{"formula": "LiTlPbCl₆", "sg": "P3̄1c", "xc": "r2SCAN+rVV10", "electrons per atom (filled shells, Cl 3p)": 5.5, "band centre from the valence band top (filled shells, Cl 3p) [eV]": -1.73}
{"formula": "LaAgZn", "sg": "Pnma", "xc": "r²SCAN", "unscreened plasma energy of free electrons [eV]": 3.34, "least unscreened plasma energy over polarisations [eV]": 2.82, "lowest plasmon [eV]": 11.75, "plasmonic quality −ε1/ε2 at 633 nm": 0.81, "sunlight absorbed by an opaque piece [%]": 32, "daylight through a 10 nm film [%]": 36}
{"formula": "RaSnCl₃F₃", "sg": "P1", "xc": "r2SCAN+SOC", "energy of formation [eV per atom]": -2.55}
{"formula": "LaMgGa", "sg": "Pnma", "xc": "r²SCAN", "calculated band gap [eV]": 0.00}
{"formula": "BaPd₄Ga₈", "sg": "I4/mmm", "xc": "r²SCAN", "reflectance (450 nm) [%]": 59, "reflectance (550 nm) [%]": 62, "reflectance (633 nm) [%]": 61, "reflectance (650 nm) [%]": 61}
{"formula": "Bi2CoPdO6", "sg": "P21/c", "xc": "r2SCAN+U", "mean electron mass [electron masses]": 1.20}
{"formula": "monolayer SnSe2 on In(101)", "xc": "r2SCAN+rVV10", "unrelaxed work of separation [J/m²]": 0.860, "spacing [Å]": 2.511, "work function of the contact [eV]": 3.981, "change of vacuum level on adding the sheet [eV]": 1.069}
{"formula": "SrNiIn", "sg": "Pnma", "xc": "r²SCAN", "density [g/cm³]": 6.231, "mean distance to the nearest neighbour [Å]": 2.840, "lattice constant a [Å]": 7.489, "lattice constant b [Å]": 4.477, "lattice constant c [Å]": 8.303, "mean distance from the Ni site to its 9 nearest neighbours [Å]": 3.003}